First-principles data

ZnSnSbP in #9
functional: r2SCAN+rVV10
electric field gradient Vzz at Zn: -3.08 ×10²¹ V/m²
EFG asymmetry (Zn): 0.65
abs(CQ) for Zn: 9.10 MHz
frequency of the uppermost Zn NQR line: 2.55 MHz
electric field gradient Vzz at Sn: -1.83 ×10²¹ V/m²
EFG asymmetry (Sn): 0.66

La2Ir4Ga3Sb in P-4m2
functional: DFT-r2SCAN
electric field gradient Vzz at La: 3.15 ×10²¹ V/m²
EFG asymmetry (La): 0.25
abs(CQ) for La: 15.7 MHz
frequency of the uppermost La NQR line: 3.34 MHz
electric field gradient Vzz at Sb: -5.65 ×10²¹ V/m²
EFG asymmetry (Sb): 0.00

copper gold germanide (Cu6Au12Ge) in #148
functional: DFT-r2SCAN
electric field gradient Vzz at Cu: 0.46 ×10²¹ V/m²
EFG asymmetry (Cu): 0.81
abs(CQ) for Cu: 2.45 MHz
frequency of the uppermost Cu NQR line: 1.35 MHz
electric field gradient Vzz at Ge: -1.56 ×10²¹ V/m²
EFG asymmetry (Ge): 0.00

nickel iridium germanide (Ni5IrGe2) in #55
functional: DFT-r2SCAN
electric field gradient Vzz at Ge: 2.92 ×10²¹ V/m²
EFG asymmetry (Ge): 0.35
abs(CQ) for Ge: 13.8 MHz
frequency of the uppermost Ge NQR line: 2.28 MHz

silver tin selenide (Ag3Sn3Se8) in #166
functional: r2SCAN+rVV10
electric field gradient Vzz at Sn: 5.37 ×10²¹ V/m²
EFG asymmetry (Sn): 0.29

Al2(HPO3)3 (aluminium phosphite) in #176
functional: DFT-r2SCAN
electric field gradient Vzz at Al: 0.24 ×10²¹ V/m²
EFG asymmetry (Al): 0.00
abs(CQ) for Al: 0.839 MHz
frequency of the uppermost Al NQR line: 0.252 MHz
electric field gradient Vzz at H: 1.79 ×10²¹ V/m²
EFG asymmetry (H): 0.00

Sr5PdPt in P21/m
functional: DFT-r2SCAN
electric field gradient Vzz at Pd: -3.27 ×10²¹ V/m²
EFG asymmetry (Pd): 0.99
abs(CQ) for Pd: 52.1 MHz
frequency of the uppermost Pd NQR line: 13.8 MHz

La-Au-Sn compound La2AuSn in #11
functional: DFT-r2SCAN
electric field gradient Vzz at Sn: 6.28 ×10²¹ V/m²
EFG asymmetry (Sn): 0.98